Calculated properties

crystal	space group	theory	remark	result
C6H11I3N2O	P2_1/c	GGA-PBEsol	-	unit cell volume 1297 Å³; number of atoms in the cell 92
LaCN2F	P2_1/m	GGA-PBEsol	-	unit cell volume 131.3 Å³; number of atoms in the cell 10; volume per atom 13.13 Å³
Co3Ge2	P-6m2	GGA-PBEsol	-	unit cell volume 62.72 Å³; number of atoms in the cell 5
Ca3Ga3NbSi2O14	P321	r2SCAN+rVV10	-	unit cell volume 279.4 Å³; number of formula units Z 1; volume per atom 12.15 Å³
SnRb2I2Cl2	I4/mmm	r2SCAN+rVV10	-	unit cell volume 548.2 Å³; number of atoms in the cell 14; volume per atom 39.16 Å³
Ga9As8N	P1	r2SCAN meta-GGA	-	unit cell volume 1142 Å³; number of atoms in the cell 54
lutetium niobate	P-4m2	GGA-PBE	-	unit cell volume 69.14 Å³; number of formula units Z 1
TcMnF6	R-3	r2SCAN+U	-	unit cell volume (hexagonal axes, 24 atoms) 338.6 Å³
SnFeBiSrO6	R3	PET-OMat-S (machine-learned potential)	not the ground state	unit cell volume (hexagonal axes, Z = 3) 401.2 Å³
Sc4LiAg3	P4/mmm	HSE06 hybrid DFT	-	unit cell volume (Z = 1) 163.5 Å³
Cu4TiTe4	I-42m	HISS	-	unit cell volume 436.2 Å³; number of atoms in the cell 18
Pd3Ba2O5	Cmmm	r2SCAN meta-GGA	-	unit cell volume (20 atoms) 320.2 Å³; volume per atom 16.01 Å³
B3AsSe3S3	Pa-3	r2SCAN meta-GGA	-	unit cell volume (80 atoms) 2190 Å³
Ag2Ir2Ca3SrN2	Fmmm	GGA-PBEsol	-	unit cell volume (40 atoms) 778.6 Å³; volume per atom 19.47 Å³
Ca6In2O	Fm-3m	GGA-PBEsol	-	unit cell volume 956.1 Å³; number of formula units Z 4
Os2Sc	P6_3/mmc	PET-OMat-S (machine-learned potential)	-	unit cell volume (Z = 4) 202.2 Å³; volume per atom 16.85 Å³
AlNbO4	I41/a	SevenNet-l3i5 (machine-learned potential)	-	unit cell volume (24 atoms) 240.5 Å³
elpasolite EuKCs2F6	-	GGA-PBE	-	unit cell volume (40 atoms) 912.4 Å³
Bi2CuU	P4/nmm	r2SCAN meta-GGA	not the ground state	unit cell volume (8 atoms) 200.5 Å³
BaNaAs	P-62m	r2SCAN meta-GGA	-	unit cell volume 272.9 Å³; number of atoms in the cell 9
ordered Hf0.7Ti0.3O2	P2/c	HSE06 hybrid DFT	-	unit cell volume (60 atoms) 690.6 Å³
Ta3W2Mo	P4/mmm	N12	-	unit cell volume 98.92 Å³; number of atoms in the cell 6; volume per atom 16.49 Å³
Eu2B2O5	P2_1/c	r2SCAN meta-GGA	-	unit cell volume 484.6 Å³; number of atoms in the cell 36; volume per atom 13.46 Å³
Sc3TiN4	Pm-3m	GGA-PBE	-	unit cell volume 87.71 Å³; number of atoms in the cell 8; volume per atom 10.96 Å³